Calculated properties

With DFT (PBE), we obtain for ordered Sn0.8Ge0.2S0.2Te0.8 in R3m, No. 160 a volume of the unit cell (hexagonal axes, 30 atoms) of 917.8 Å³.
Calculations on Ba2SrWO6 in R-3 with DFT (PBEsol) yield a unit cell volume (hexagonal axes) of 468.6 Å³ and a number of formula units Z of 3.
Calculations on Ta4Ag7PdCu4 in I4mm with MACE-MPA-0 (machine-learned potential) yield a unit cell volume of 514.4 Å³, a number of formula units Z of 2 and a volume per atom of 16.07 Å³.
Calculations on Heusler ScNi2Sn in Fm-3m, No. 225 with MACE-MPA-0 (machine-learned potential) yield a cell volume of 245.1 Å³ and a number of formula units Z of 4.
Calculations on tetragonal SrZrO3 in I4/mcm with DFT (PBEsol) yield a cell volume V of 273.3 Å³ and a number of formula units Z of 4.
With HSE06 hybrid DFT, we obtain for RbYS2 in P63/mmc, No. 194 a cell volume of 218.6 Å³ and a number of atoms in the cell of 8.
With TM, we obtain for Ti4PdHg in P4/mmm, No. 123 a cell volume of 101.2 Å³, a number of atoms in the cell of 6 and a volume per atom of 16.87 Å³.
With N12, we obtain for zincblende SrO a cell volume of 170.4 Å³, a number of atoms in the cell of 8 and a volume per atom of 21.30 Å³.
Calculations on Pt8AgAu in P2/m, No. 10 with r2SCAN meta-GGA yield a unit cell volume (10 atoms) of 156.3 Å³ and a volume per atom of 15.63 Å³.
Calculations on NiAgAs2 in P-3m1, No. 164 with r2SCAN meta-GGA yield a cell volume (Z = 1) of 68.52 Å³ and a volume per atom of 17.13 Å³.
With MACE-MPA-0 (machine-learned potential), we obtain for NaHf2N3 in P-3m1, No. 164 a conventional cell volume (6 atoms) of 76.18 Å³.
With r2SCAN meta-GGA, we obtain for La2Ni4CuSb3 in P-4m2 a volume of the unit cell of 191.3 Å³ and a number of formula units Z of 1.
Calculations on Hf2ZrSiO8 in Pmm2, No. 25 with DFT (PBE) yield a volume of the unit cell (Z = 1) of 130.5 Å³.
With r2SCAN meta-GGA, we obtain for ε-Fe2N a unit cell volume of 90.81 Å³ and a number of formula units Z of 3.
Calculations on ordered In0.5Ga0.5S in C2/c, No. 15 with DFT (PBEsol) yield a volume of the conventional unit cell (16 atoms) of 372.4 Å³ and a volume per atom of 23.27 Å³.
With SevenNet-l3i5 (machine-learned potential), we obtain for Li2ZrTeO6 in R3, No. 146 a volume of the unit cell (hexagonal axes, 30 atoms) of 335.0 Å³ and a volume per atom of 11.17 Å³.